Computed values

- La₆Bi₃As₂Se (C2/m): r2SCAN+rVV10 distance to the convex hull 34 meV per atom, E_coh 5.12 eV atom⁻¹, DOS at the Fermi level 0.24 per eV per atom, γ_band 6.7 mJ/(mol K²), calculated density 7.19 g/cc, energy of formation including the spin-orbit interaction -1.633 eV atom⁻¹
- BaPd2SnSb (P4/nmm): r2SCAN distance to the convex hull 40 meV per atom, E_coh 4.00 eV atom⁻¹, DOS at the Fermi level 0.51 per eV per atom, γ_band 6.05 mJ/(mol K²), calculated density 7.93 g/cc, energy of formation including the spin-orbit interaction -0.787 eV atom⁻¹
- MoFeP₂ (P6₃/mmc): r2SCAN distance to the convex hull 43 meV per atom, E_coh 4.80 eV atom⁻¹, DOS at the Fermi level 0.32 per eV per atom, γ_band 3.04 mJ/(mol K²), calculated density 6.62 g/cc
- Cu3SbF12 (Im-3m): r2SCAN distance to the convex hull 71 meV per atom, E_coh 3.51 eV atom⁻¹, DOS at the Fermi level 0.37 per eV per atom, γ_band 14.1 mJ/(mol K²), calculated density 3.86 g/cc, energy of formation including the spin-orbit interaction -1.956 eV atom⁻¹
- Cr2Se3 (P-1): r2SCAN distance to the convex hull 8 meV per atom, E_coh 3.74 eV atom⁻¹, DOS at the Fermi level 0.05 per eV per atom, γ_band 0.60 mJ/(mol K²), calculated density 5.56 g/cc [measured: Cr2Se3 (M (monoclinic, I2/m), C2/m): density = 5.84 g/cm³ (X-ray density); Cr2Se3 (phase not stated): cohesive energy = 3.47 eV per atom (heats of formation)]
- LaNiAuSn₂ (P4/nmm): r2SCAN distance to the convex hull 0.0 meV per atom, E_coh 4.38 eV atom⁻¹, DOS at the Fermi level 0.36 per eV per atom, γ_band 4.30 mJ/(mol K²), calculated density 9.55 g/cc, energy of formation including the spin-orbit interaction -0.675 eV atom⁻¹
- Mn₂As₃ (C2/m): r2SCAN distance to the convex hull 65 meV per atom, E_coh 3.31 eV atom⁻¹, DOS at the Fermi level 0.27 per eV per atom, γ_band 3.20 mJ/(mol K²), calculated density 6.03 g/cc
- Pt₆CuAl (P4/mmm): r2SCAN distance to the convex hull 25 meV per atom, E_coh 5.61 eV atom⁻¹, DOS at the Fermi level 0.95 per eV per atom, γ_band 17.92 mJ/(mol K²), calculated density 17.95 g/cc, energy of formation including the spin-orbit interaction -0.393 eV atom⁻¹